Simulation summary

## SnSi3Ge4 (space group P-4m2)
GFN1-xTB (tight binding) results
volume of the conventional unit cell: 193.5 Å³
number of formula units Z: 1
volume per atom: 24.18 Å³

## tetragonal Ta3Ti3C4N2 (space group P4mm)
r2SCAN meta-GGA results
unit cell volume (Z = 1): 125.7 Å³